Computed values

DFT-r2SCAN gives Zr3Ni20B6 (space group Fm-3m) a zirconium 4d density of states at the Fermi energy per eV per zirconium atom of 0.69, a nickel 3d density of states at the Fermi energy per eV per nickel atom of 0.64 and a boron 2p density of states at the Fermi energy per eV per boron atom of 0.34.
DFT-r2SCAN predicts that Ca2Pd2Zn15 (space group R-3m, No. 166) has a calcium 3d density of states at the Fermi energy per eV per calcium atom of 0.51, a palladium 4d density of states at the Fermi energy per eV per palladium atom of 0.16 and a zinc 3d density of states at the Fermi energy per eV per zinc atom of 0.007.
DFT-r2SCAN predicts that MnNi4In (space group F-43m) has a manganese 3d density of states at the Fermi energy per eV per manganese atom of 0.16, a nickel 3d density of states at the Fermi energy per eV per nickel atom of 0.65, an indium 5s density of states at the Fermi energy per eV per indium atom of 0.11 and an indium 5p density of states at the Fermi energy per eV per indium atom of 0.26.
DFT-r2SCAN gives Sc3HfIr4 (space group I4/mmm, No. 139) a scandium 3d density of states at the Fermi energy per eV per scandium atom of 0.23, a hafnium 5d density of states at the Fermi energy per eV per hafnium atom of 0.31 and an iridium 5d density of states at the Fermi energy per eV per iridium atom of 0.58.
DFT-r2SCAN gives Cu3SbSe4 (space group P-43m, No. 215) a copper 3d density of states at the Fermi energy per eV per copper atom of 0.24, an antimony 5s density of states at the Fermi energy per eV per antimony atom of 0.099, an antimony 5p density of states at the Fermi energy per eV per antimony atom of 0.062 and a selenium 4p density of states at the Fermi energy per eV per selenium atom of 0.28.
DFT-r2SCAN predicts that Ti2CdC MAX phase has a titanium 3d density of states at the Fermi energy per eV per titanium atom of 0.71, a cadmium 4d density of states at the Fermi energy per eV per cadmium atom of 0.013 and a carbon 2p density of states at the Fermi energy per eV per carbon atom of 0.066.
DFT-r2SCAN gives Y3Au3Ga8 (space group C2/m) an yttrium 4d density of states at the Fermi energy per eV per yttrium atom of 0.69, a gold 5d density of states at the Fermi energy per eV per gold atom of 0.12, a gallium 4s density of states at the Fermi energy per eV per gallium atom of 0.073 and a gallium 4p density of states at the Fermi energy per eV per gallium atom of 0.22.
DFT-r2SCAN predicts that CaPtAl11 (space group C2/m, No. 12) has a calcium 3d density of states at the Fermi energy per eV per calcium atom of 0.28, a platinum 5d density of states at the Fermi energy per eV per platinum atom of 0.22 and an aluminum 3p density of states at the Fermi energy per eV per aluminum atom of 0.24.
r2SCAN+U predicts that Sr2LaMn2O7 (space group I4mm, No. 107) has a strontium 4d density of states at the Fermi energy per eV per strontium atom of 0.002, a lanthanum 5d density of states at the Fermi energy per eV per lanthanum atom of 0.010, a lanthanum 4f density of states at the Fermi energy per eV per lanthanum atom of 0.003, a manganese 3d density of states at the Fermi energy per eV per manganese atom of 0.25 and an oxygen 2p density of states at the Fermi energy per eV per oxygen atom of 0.050.
DFT-r2SCAN gives Sr2Pd3Sn4Bi (space group P-4m2) a strontium 4d density of states at the Fermi energy per eV per strontium atom of 0.32, a palladium 4d density of states at the Fermi energy per eV per palladium atom of 0.20, a tin 5s density of states at the Fermi energy per eV per tin atom of 0.062, a tin 5p density of states at the Fermi energy per eV per tin atom of 0.41, a bismuth 6s density of states at the Fermi energy per eV per bismuth atom of 0.064 and a bismuth 6p density of states at the Fermi energy per eV per bismuth atom of 0.21.
DFT-r2SCAN gives Mg4InSn5 (space group P4/mmm, No. 123) an indium 5s density of states at the Fermi energy per eV per indium atom of 0.19, an indium 5p density of states at the Fermi energy per eV per indium atom of 0.25, a tin 5s density of states at the Fermi energy per eV per tin atom of 0.071 and a tin 5p density of states at the Fermi energy per eV per tin atom of 0.52.
DFT-r2SCAN gives VCrB (space group Cmcm, No. 63) a vanadium 3d density of states at the Fermi energy per eV per vanadium atom of 0.32, a chromium 3d density of states at the Fermi energy per eV per chromium atom of 0.13 and a boron 2p density of states at the Fermi energy per eV per boron atom of 0.022.
r2SCAN+rVV10 gives La8As3Se4S (space group R-3m, No. 166) a lanthanum 5d density of states at the Fermi energy per eV per lanthanum atom of 0.53, a lanthanum 4f density of states at the Fermi energy per eV per lanthanum atom of 0.10, an arsenic 4s density of states at the Fermi energy per eV per arsenic atom of 0.001, an arsenic 4p density of states at the Fermi energy per eV per arsenic atom of 0.060, a selenium 4p density of states at the Fermi energy per eV per selenium atom of 0.053 and a sulfur 3p density of states at the Fermi energy per eV per sulfur atom of 0.032.
r2SCAN+rVV10 predicts that La2YSb3 (space group C2/m, No. 12) has a lanthanum 5d density of states at the Fermi energy per eV per lanthanum atom of 0.094, a lanthanum 4f density of states at the Fermi energy per eV per lanthanum atom of 0.023, an yttrium 4d density of states at the Fermi energy per eV per yttrium atom of 0.077, an antimony 5s density of states at the Fermi energy per eV per antimony atom of 0.00 and an antimony 5p density of states at the Fermi energy per eV per antimony atom of 0.074.
DFT-r2SCAN gives Fe3Co4 (space group R-3m) an iron 3d density of states at the Fermi energy per eV per iron atom of 0.36 and a cobalt 3d density of states at the Fermi energy per eV per cobalt atom of 0.70.
DFT-r2SCAN gives SrAgAuZn (space group R3m, No. 160) a strontium 4d density of states at the Fermi energy per eV per strontium atom of 0.47, a silver 4d density of states at the Fermi energy per eV per silver atom of 0.031, a gold 5d density of states at the Fermi energy per eV per gold atom of 0.052 and a zinc 3d density of states at the Fermi energy per eV per zinc atom of 0.005.
DFT-r2SCAN predicts that ScRh2Ir (space group Cmmm, No. 65) has a scandium 3d density of states at the Fermi energy per eV per scandium atom of 0.44, a rhodium 4d density of states at the Fermi energy per eV per rhodium atom of 0.68 and an iridium 5d density of states at the Fermi energy per eV per iridium atom of 0.80.
DFT-r2SCAN gives HfCo4Pd (space group F-43m) a hafnium 5d density of states at the Fermi energy per eV per hafnium atom of 0.70, a cobalt 3d density of states at the Fermi energy per eV per cobalt atom of 1.17 and a palladium 4d density of states at the Fermi energy per eV per palladium atom of 0.49.
r2SCAN+rVV10 predicts that vanadium(IV) sulfide (space group C2/m, No. 12) has a vanadium 3d density of states at the Fermi energy per eV per vanadium atom of 0.33 and a sulfur 3p density of states at the Fermi energy per eV per sulfur atom of 0.050.
r2SCAN+rVV10 gives BaAu2Bi2 (space group P4/nmm, No. 129) a barium 5d density of states at the Fermi energy per eV per barium atom of 0.30, a gold 5d density of states at the Fermi energy per eV per gold atom of 0.13, a bismuth 6s density of states at the Fermi energy per eV per bismuth atom of 0.020 and a bismuth 6p density of states at the Fermi energy per eV per bismuth atom of 0.57.
DFT-r2SCAN predicts that La2Pd4Sn3 (space group Cmce, No. 64) has a lanthanum 5d density of states at the Fermi energy per eV per lanthanum atom of 0.52, a lanthanum 4f density of states at the Fermi energy per eV per lanthanum atom of 0.058, a palladium 4d density of states at the Fermi energy per eV per palladium atom of 0.17, a tin 5s density of states at the Fermi energy per eV per tin atom of 0.035 and a tin 5p density of states at the Fermi energy per eV per tin atom of 0.32.
r2SCAN+U+rVV10 gives K5V3Cl12 (space group P-62m, No. 189) a vanadium 3d density of states at the Fermi energy per eV per vanadium atom of 2.07 and a chlorine 3p density of states at the Fermi energy per eV per chlorine atom of 0.078.
r2SCAN+U gives MnAmO3 (space group Pnma, No. 62) a manganese 3d density of states at the Fermi energy per eV per manganese atom of 0.069, an americium 6d density of states at the Fermi energy per eV per americium atom of 0.004, an americium 5f density of states at the Fermi energy per eV per americium atom of 0.18 and an oxygen 2p density of states at the Fermi energy per eV per oxygen atom of 0.022.
DFT-r2SCAN predicts that ScHfAg6 (space group Pmm2, No. 25) has a scandium 3d density of states at the Fermi energy per eV per scandium atom of 0.82, a hafnium 5d density of states at the Fermi energy per eV per hafnium atom of 1.23 and a silver 4d density of states at the Fermi energy per eV per silver atom of 0.047.
DFT-r2SCAN predicts that Sc12Ni5Bi (space group Immm, No. 71) has a scandium 3d density of states at the Fermi energy per eV per scandium atom of 0.81, a nickel 3d density of states at the Fermi energy per eV per nickel atom of 0.36, a bismuth 6s density of states at the Fermi energy per eV per bismuth atom of 0.010 and a bismuth 6p density of states at the Fermi energy per eV per bismuth atom of 0.13.
DFT-r2SCAN predicts that CoNiB (space group Fmmm, No. 69) has a cobalt 3d density of states at the Fermi energy per eV per cobalt atom of 0.74, a nickel 3d density of states at the Fermi energy per eV per nickel atom of 0.62 and a boron 2p density of states at the Fermi energy per eV per boron atom of 0.16.
DFT-r2SCAN gives YRhAl (space group Pnma, No. 62) an yttrium 4d density of states at the Fermi energy per eV per yttrium atom of 0.64, a rhodium 4d density of states at the Fermi energy per eV per rhodium atom of 0.35 and an aluminum 3p density of states at the Fermi energy per eV per aluminum atom of 0.48.
DFT-r2SCAN predicts that ScTiCo4Al2 (space group P4/mmm, No. 123) has a scandium 3d density of states at the Fermi energy per eV per scandium atom of 0.20, a titanium 3d density of states at the Fermi energy per eV per titanium atom of 0.27, a cobalt 3d density of states at the Fermi energy per eV per cobalt atom of 0.21 and an aluminum 3p density of states at the Fermi energy per eV per aluminum atom of 0.18.
DFT-r2SCAN gives UNiSb2 (space group P4/nmm, No. 129) a uranium 6d density of states at the Fermi energy per eV per uranium atom of 0.45, a uranium 5f density of states at the Fermi energy per eV per uranium atom of 0.87, a nickel 3d density of states at the Fermi energy per eV per nickel atom of 0.63, an antimony 5s density of states at the Fermi energy per eV per antimony atom of 0.021 and an antimony 5p density of states at the Fermi energy per eV per antimony atom of 0.29.
DFT-r2SCAN predicts that Sr3Mg7Ge4 (space group C2/m, No. 12) has a strontium 4d density of states at the Fermi energy per eV per strontium atom of 0.35, a germanium 4s density of states at the Fermi energy per eV per germanium atom of 0.022 and a germanium 4p density of states at the Fermi energy per eV per germanium atom of 0.37.
DFT-r2SCAN gives Sr2Pd4Sn3Bi (space group P-4m2, No. 115) a strontium 4d density of states at the Fermi energy per eV per strontium atom of 0.41, a palladium 4d density of states at the Fermi energy per eV per palladium atom of 0.26, a tin 5s density of states at the Fermi energy per eV per tin atom of 0.062, a tin 5p density of states at the Fermi energy per eV per tin atom of 0.64, a bismuth 6s density of states at the Fermi energy per eV per bismuth atom of 0.070 and a bismuth 6p density of states at the Fermi energy per eV per bismuth atom of 0.36.
DFT-r2SCAN predicts that Hf2NbAu (space group P4/mmm, No. 123) has a hafnium 5d density of states at the Fermi energy per eV per hafnium atom of 0.86, a niobium 4d density of states at the Fermi energy per eV per niobium atom of 1.06 and a gold 5d density of states at the Fermi energy per eV per gold atom of 0.13.